DFT results

Negative charge carriers (e⁻) in CaTa2O11P2 (space group C2/c) was studied in r2SCAN+SOC, where its highest power factor over relaxation time (300 K) equals 13 ×10¹⁰ W/(m K² s), its highest power factor over relaxation time (600 K) equals 20 ×10¹⁰ W/(m K² s) and its highest power factor over relaxation time (900 K) equals 24 ×10¹⁰ W/(m K² s). Ga3Pt4MnLa2 (space group P-4m2) was studied in r2SCAN, where its net moment equals 0.00 μB/atom. gamma-germanium telluride (space group Pnma) was studied in r2SCAN+rVV10, where its electrons per atom (filled shells, Ge 4s) equals 1.9, its band centre from the valence band top (filled shells, Ge 4s) equals -7.65 eV, its electrons per atom (filled shells, Ge 4p) equals 2.2, its electrons per atom (filled shells, Te 5s) equals 1.8, its band centre from the valence band top (filled shells, Te 5s) equals -11.60 eV and its electrons per atom (filled shells, Te 5p) equals 4.1. The (100) surface of TaCoO4 (space group P-42_1m) (no spin) was studied in r2SCAN, where its surface energy equals 1.58 J/m2. Mn2PO4Cl (space group Pna2_1) was studied in r2SCAN+U, where its electron mass (along b) equals 0.45 m_e, its electron mass (along c) equals 0.47 m_e and its electron mass (along a) equals 0.48 m_e. Within r2SCAN, CuSc23Se24S24 (space group P1) is found to have a density of 4.03 g/cm³ and a cohesive energy of 4.79 eV/atom. Within r2SCAN shifted to the HSE06 gap, HfAg2F6 (space group P-62m) is found to have an onset of direct absorption at 1 per μm of 5.51 eV, a calculated onset above band gap of 0.95 eV, an onset of direct absorption at 10 per μm of 7.06 eV, a direct absorption at 589 nm of 0.00 per μm and an efficiency of an ideal solar cell 0.5 μm thick by direct absorption of 0.0 %. Within r2SCAN, MgTa2Ir2 (space group P4/mbm) is found to have a resistivity times mean free path along worst axis of 20.4 ×10⁻¹⁶ Ω m². Within r2SCAN+U, at the ground state's structure, ScGdRb2O4 (space group Pbcn) is found to have an estimated depth of Ce³⁺'s 5d level below the conduction band of 0.32 eV. Rh3La (space group R-3m) was studied in r2SCAN, where its highest phonon energy equals 32 meV. BiNd2O2 (space group I4/mmm) was studied in r2SCAN, where its electrons per atom (filled shells, Nd 5d) equals 1.4, its band centre from the Fermi level (filled shells, Nd 5d) equals -4.11 eV, its electrons per atom (filled shells, Bi 6s) equals 1.8, its band centre from the Fermi level (filled shells, Bi 6s) equals -10.41 eV, its electrons per atom (filled shells, Bi 6p) equals 3.8 and its band centre from the Fermi level (filled shells, Bi 6p) equals -1.73 eV. Within r2SCAN+rVV10, CuHo2KSe4 (space group Cmcm) (remark: 4f levels left out) is found to have an energy above hull of 0.0 meV/atom and a density of 6.27 g/cm³. Sn2NbS2Se4 (space group P3m1) was studied in r2SCAN+D3(BJ), where its volume equals 23.8 Å³/atom. CuCF6 (space group P2_1) was studied in r2SCAN+rVV10, where its energy of formation equals -1.94 eV/atom. SrTlCl3 (space group Cmcm) was studied in r2SCAN+rVV10, where its hole mass (along c) equals 1.3 m_e, its hole mass (along a) equals 1.6 m_e and its hole mass (along b) equals 2.5 m_e. OsNaF6 (space group R-3) was studied in HSE06, where its largest spin moment on one atom equals 1.724 μB. Within r2SCAN, Cu8ZrSc3 (space group P3m1) is found to have a mean Bader charge (Sc) of 1.49 e, a mean Bader charge (Zr) of 1.33 e and a mean Bader charge (Cu) of -0.72 e. KBePaS4 (space group P21/m) was studied in r2SCAN, where its nearest neighbours (Be–S) equals 2.08 Å, its nearest neighbours (Pa–S) equals 2.60 Å and its nearest neighbours (K–S) equals 3.13 Å. LiBaGaSb2 (space group I-4m2) was studied in r2SCAN+rVV10, where its energy above hull equals 13 meV/atom, its cohesive energy equals 3.29 eV/atom, its density equals 5.51 g/cm³ and its formation energy with spin-orbit coupling equals -0.796 eV/atom. Holes in CaSc2O4 (space group Pnma) was studied in r2SCAN+SOC, where its Seebeck coefficient at 300 K (doping 1e+18 per cm³) equals 628 μV/K, its Seebeck coefficient at 300 K (doping 1e+19 per cm³) equals 430 μV/K, its Seebeck coefficient at 300 K (doping 1e+20 per cm³) equals 240 μV/K and its Seebeck coefficient at 300 K (doping 1e+21 per cm³) equals 94 μV/K. Within r2SCAN+rVV10 with HSE06 band edges, the H interstitial in GaPoBr (space group P2_1/c) is found to have a zero phonon line (electron capture at charge 0) of 1.38 eV, a relaxation energy (electron capture at charge 0) of 0.41 eV, a mean phonon energy (electron capture at charge 0) of 36 meV, a classical barrier to nonradiative capture (electron capture at charge 0) of 0.57 eV, an emission peak if radiative (electron capture at charge 0) of 0.97 eV and an emission width at 300 K (electron capture at charge 0) of 0.37 eV. The Cl interstitial in polar orthorhombic zirconia (in the growth that favours it most) was studied in r2SCAN with HSE06 band edges (remark: further charges may be stable), where its formation energy with Fermi level at valence band top (charge +3) equals 2.78 eV, its formation energy with Fermi level at valence band top (charge 0) equals 6.27 eV and its formation energy with Fermi level at valence band top (charge -1) equals 7.69 eV. Within r2SCAN+rVV10, a neutral Mo-on-Se antisite (site 4 of 4) in ordered W0.5Mo0.5Se2 (space group R3m) (24-atom cell) is found to have a net spin moment of the cell of 2 μB and a largest spin moment on one atom of 1.906 μB. Ru2SrLiO8 (space group C2/m) was studied in r2SCAN, where its magnetisation equals 0.20 T and its spin polarisation at Fermi level equals 100 %. ScAlN2 (space group P3m1) was studied in r2SCAN, where its lowest optical phonon at the zone centre (negative if imaginary) equals 211.7 cm⁻¹, its mean lattice thermal conductivity at 300 K equals 71.31 W/(m K), its lattice thermal conductivity across the c axis at 300 K equals 78.29 W/(m K), its lattice thermal conductivity along the c axis at 300 K equals 57.36 W/(m K) and its mean lattice thermal conductivity at 300 K with a single isotope of each element equals 71.35 W/(m K). ordered Cd0.25Zn0.75Se (space group Amm2) was studied in r2SCAN+rVV10 and r2SCAN, where its elastic constant (C44) equals 33.5 GPa, its elastic constant (C55) equals 32.6 GPa and its elastic constant (C66) equals 14.5 GPa. A vacancy on the O sublattice in Bi2BaO4 (space group C2/m) (site 4i at 0.34 0 0.58, in the growth that favours it most) was studied in r2SCAN+rVV10 with HSE06 band edges, where its formation energy with Fermi level in mid gap equals 0.27 eV. Within r2SCAN, Zr2ON2 (space group P1) is found to have an elastic constant (C24) of 1.5 GPa, an elastic constant (C25) of 3.2 GPa, an elastic constant (C26) of -6.4 GPa, an elastic constant (C34) of 2.8 GPa, an elastic constant (C35) of 1.5 GPa and an elastic constant (C36) of 9.2 GPa. I41/amd TiO2(101) on P-3m1 SnSe2(0001) was studied in r2SCAN+rVV10 with HSE06 band edges, where its valence offset (film less substrate) equals -1.95 eV and its conduction offset (film less substrate) equals 0.373 eV. P incorporated on the O sublattice (6-fold site) in hexagonal yttrium oxide (space group P-3m1) (1 in 18) was studied in TASK, where its net spin moment of the cell equals 1 μB. Within r2SCAN+U, NpCoBaO6 (space group P312) is found to have a mean Bader charge (Ba) of 1.70 e, a mean Bader charge (Co) of 1.51 e, a mean Bader charge (Np) of 2.91 e and a mean Bader charge (O) of -1.02 e. Within r2SCAN+rVV10, MgYPTe (space group Pnma) is found to have a shear modulus of 38 GPa and a Young's modulus of 95 GPa.